Formula & Symmetry & System & Functional & Remark & Result \\
\hline
LaAu4In2 & I4/mmm & - & r2SCAN & - & g(E$_F$) 0.29 per eV per atom \\
TaPt$_8$Al$_2$ & No. 12 & - & r2SCAN & - & intensity reflection coefficient at 450 nm 55 %; intensity reflection coefficient at 550 nm 55 %; intensity reflection coefficient at 633 nm 55 %; intensity reflection coefficient at 650 nm 55 % \\
MgCdTe$_2$ & No. 115 & Cd-on-Te antisite (CdTe) & r²SCAN+rVV10 with HSE06 band edges & further charges may be stable & zero-phonon energy for electron capture at a centre of charge +1 1.22 eV; E$_{rel}$ (e⁻ capture at q = +1) 0.88 eV; average phonon energy for electron capture in charge state +1 10 meV; lower-bound Huang-Rhys factor for capture of an electron by the defect with charge +1 84.1; configuration-coordinate crossing-point barrier for electron capture by the +1 charge state 0.03 eV \\
LaPdZn$_3$ & No. 194 & - & r2SCAN & - & mean imaginary part of the interband dielectric function from 800 to 2500 nm 46 \\